DFT-LDA predicts that Sc2Pd6B (Fm-3m) has a density of states within about 0.2 eV of the Fermi level of 0.713 states/eV per atom.
r²SCAN predicts that CaPdGa₂Si (Imm2, No. 44) has a density of states within about 0.2 eV of the Fermi level of 0.282 states/eV per atom, a Drude plasma energy (mean over directions) of 4.974 eV and a resistivity times mean free path, ρλ (mean over directions) of 16.72 10⁻¹⁶ Ω m².
DFT-LDA predicts that Al₄NPAs₂ (P-42m, No. 111) has a density of states within about 0.2 eV of the Fermi level of 0.037 states/eV per atom.
GGA-PBEsol predicts that Si5CSn4 (R3m) (+0.5% biaxial strain in the (11-20) plane) has a density of states within about 0.2 eV of the Fermi level of 0.101 states/eV per atom, an energy relative to the unstrained cell of 0.506 meV/atom and a mean in-plane stress, positive in tension of 0.729 GPa.
AM05 predicts that Hf₂Mn₃Ir (R-3m, No. 166) (spins up-up-down) has a density of states within about 0.2 eV of the Fermi level of 1.015 states/eV per atom, a spin polarisation near the Fermi level of 2.25 % and a largest spin moment on one atom of 1.435 μB.
r²SCAN predicts that LaAuSi (P63mc) has a density of states within about 0.2 eV of the Fermi level of 0.405 states/eV per atom.
r2SCAN+rVV10 predicts that Nb8Re (I4/mmm) (at 16 GPa) has a density of states within about 0.2 eV of the Fermi level of 0.972 states/eV per atom.
GGA-PBEsol gives TaRhCoCd (I-4m2) (on the lattice of TaRhCoZn) a density of states within about 0.2 eV of the Fermi level of 0.380 states/eV per atom, a mean Fermi velocity of 5.125 10⁵ m/s and a largest spin moment on one atom of 0.000 μB.